{"compound": "AgCd2AlO4", "space_group": "I-42m", "method": "PET-OMat-S (machine-learned potential)", "volume of the unit cell [Å³]": 239.1, "number of atoms in the cell": 16}
{"compound": "Cd2OTe", "space_group": "I-42d", "method": "DFT-r2SCAN", "volume of the unit cell [Å³]": 383.7, "number of formula units Z": 4}